First-principles data

GLLB-SC gives Rb2GeClBr5 [I4mm] (+0.8% biaxial strain in the (001) plane) (remark: doubtful) a reciprocal of the direction-averaged inverse hole effective mass of 1.496 m0.
PET-OMAD-S (machine-learned potential) gives Sr₆Te₅Se [C2/m, No. 12] a G_VRH of 21.37 GPa, a Young's modulus E in the Hill approximation of 53.17 GPa, a maximum zone-centre phonon frequency ω_max of the modelled cell of 149.8 cm⁻¹, an isotropic Poisson ratio (VRH) of 0.244, a polycrystalline P-wave velocity of 3.579 km s⁻¹ and a v_t (polycrystal) of 2.083 km s⁻¹.
DFT (r2SCAN) predicts that Li₂TlGaO₄ [I4̄2m, No. 121] has an electron DOS mass m_de of 0.30 m0, a N_c at 300 K of 4.1e+18 cm^-3, a splitting between the lowest and second-lowest conduction bands of 4.72 eV, an effective mass of holes of 1.9 m0, a valence-band density-of-states effective mass of 2.2 m0 and a 300 K effective density of valence-band states N_V of 8.1e+19 cm^-3.
r2SCAN+rVV10 gives HgBeTe₂ [I4̄2d, No. 122] a ρ_calc of 6.94 g/cc, an E_hull (compound itself excluded from the hull) of 13 meV atom⁻¹ and an energy of cohesion of 2.69 eV atom⁻¹.
r2SCAN+rVV10 predicts that Pm-3m ErMg(100) on Pnma Sb2S3(100) has a minimum atom–atom distance between film and substrate of 2.47 angstrom and a dipole-induced potential shift at the interface of -2.05 eV.
r2SCAN+rVV10 predicts that BaIn₂P₂ [P2₁/m, No. 11] (at 600 K) has a median velocity of phonons carrying heat along the worst-conducting direction of 1.1 km s⁻¹ and a median phonon lifetime (heat-carrying modes, minimum-κ direction) of 9.7 ps.
the study of adsorption in HSE06 (starting from r2SCAN's structures) predicts that CuBeGaSe₃(310) [C222₁, No. 20] (slab: large) (remark: at this coverage) has an E_ad of H using HSE06 of 0.71 eV.
DFT (r2SCAN) gives La₅Cu₅O₁₃ [P4/m, No. 83] a single-crystal elastic constant C16 of -12.6 GPa.